DFT results

MgZrRuSn [F-43m] by DFT-PBEsol → conventional cell volume (16 atoms) 289.8 Å³
Ru2CoCu [R-3m] by HISS (remark: doubtful) → unit cell volume (hexagonal axes) 159.0 Å³, number of formula units Z 3
PtSi (platinum silicide) [Fm-3m] by DFT-PBE → volume of the unit cell 129.0 Å³, number of atoms in the cell 8
Ba2ZrTiO6 [P4/mmm] by DFT-PBE → unit cell volume 140.9 Å³, number of formula units Z 1
Li3GdSb2 [P-3m1] by DFT-PBEsol → volume of the unit cell (6 atoms) 125.3 Å³, volume per atom 20.88 Å³
C28H34CdN6O10 [P-1] by r²SCAN+rVV10 → cell volume 713.4 Å³, number of formula units Z 1
Ni2Pd6Pt [C2/m] by DFT (r2SCAN) → volume of the conventional unit cell 255.6 Å³, number of formula units Z 2
Tl2MgNiAl10F36 [P-1] by DFT (r2SCAN) → unit-cell volume (50 atoms) 611.0 Å³
Ni3ZnN [Pm-3m] by PET-OMat-S (machine-learned potential) → cell volume 53.00 Å³, number of atoms in the cell 5
Ga4NPAs2 [P-42m] by GFN1-xTB (tight binding) → cell volume V (8 atoms) 164.2 Å³
Pd2TlIn2 [P-3m1] by DFT (r2SCAN) → unit cell volume (Z = 1) 103.6 Å³, volume per atom 20.72 Å³
CsCo24Ge26 [Pm] by DFT (r2SCAN) → cell volume V 796.1 Å³, number of atoms in the cell 51
Ta4CN [P-3m1] by hybrid DFT (HSE06) → cell volume V 80.98 Å³, number of atoms in the cell 6
Au3SnSb2 [I4/mmm] by PET-MAD-S 1.6 (machine-learned potential) → volume of the unit cell 281.3 Å³, number of atoms in the cell 12
HgCrSeO6 [C2] by DFT (r2SCAN) → volume of the conventional unit cell 209.3 Å³, number of formula units Z 2
chalcopyrite CuTlSe2 by DFT-PBE → unit cell volume (16 atoms) 427.6 Å³, volume per atom 26.72 Å³
Nb2HfCN2 [I4/mmm] by PET-MAD-S 1.6 (machine-learned potential) → unit cell volume (Z = 2) 135.6 Å³
Zn2SnO4 (zinc orthostannate) [Cmmm] by DFT (LDA) → cell volume (Z = 2) 156.9 Å³
Cd6Zn [R-3] by DFT (LDA) (remark: doubtful: it relaxed to a cell whose proportions differ from the given one's by over 8%) → conventional cell volume (hexagonal axes, Z = 3) 400.3 Å³
Mo2S3Se [P3m1] by GFN1-xTB (tight binding) (remark: doubtful: it relaxed to a cell whose proportions differ from the given one's by over 8%) → unit-cell volume (6 atoms) 110.7 Å³
HfRhGe [P-62m] by PET-OMat-S (machine-learned potential) → unit cell volume 149.4 Å³, number of atoms in the cell 9
AuBiTe2 [P3m1] by DFT-PBEsol → conventional cell volume 141.8 Å³, number of formula units Z 1
HfMnGe [P-62m] by DFT (r2SCAN) → cell volume V 148.9 Å³, number of atoms in the cell 9, volume per atom 16.54 Å³
MoN [P63/mmc] by SevenNet-0 (machine-learned potential) → volume of the unit cell (8 atoms) 81.78 Å³